Calculated properties

[DFT (r2SCAN)] ReNb4 (R-3m, #166): density of states at the Fermi energy = 0.75 per eV per atom
[DFT (r2SCAN)] HfZr2RhAu2Al3 (Amm2): density of states at the Fermi energy = 0.42 per eV per atom
[DFT (r2SCAN)] AlZnPd (I4mm, #107): density of states at the Fermi energy = 0.27 per eV per atom
[DFT (r2SCAN)] Ga7IrCa2 (P-4m2, #115): density of states at the Fermi energy = 0.35 per eV per atom
[r2SCAN+rVV10] ZrU2K2S6 (C2/m, #12): density of states at the Fermi energy = 0.13 per eV per atom
[DFT (r2SCAN)] Ga6PdSr (P4/mmm, #123): density of states at the Fermi energy = 0.26 per eV per atom
[DFT (r2SCAN)] Sr3RhAg2 (Pnma): density of states at the Fermi energy = 0.65 per eV per atom
[DFT (r2SCAN)] In3Pu (Pm-3m, #221): density of states at the Fermi energy = 0.69 per eV per atom
[DFT (r2SCAN)] CeB4 (P4/mbm): density of states at the Fermi energy = 0.56 per eV per atom
[DFT (r2SCAN)] SnInAgMg (Cm, #8): density of states at the Fermi energy = 0.31 per eV per atom
[DFT (r2SCAN)] TcNbP (Pnma, #62): density of states at the Fermi energy = 0.67 per eV per atom
[DFT (r2SCAN)] SnPd3Sr2 (R-3m, #166): density of states at the Fermi energy = 0.40 per eV per atom
[DFT (r2SCAN)] In7Au4Y3 (C2/m, #12): density of states at the Fermi energy = 0.32 per eV per atom
[DFT (r2SCAN)] La12MgNi6 (Im-3): density of states at the Fermi energy = 0.97 per eV per atom
[DFT (r2SCAN)] Ti4Ni2Zn5 (P2/m): density of states at the Fermi energy = 0.60 per eV per atom
[DFT (r2SCAN)] Ca3Ni4In7 (C2/m): density of states at the Fermi energy = 0.48 per eV per atom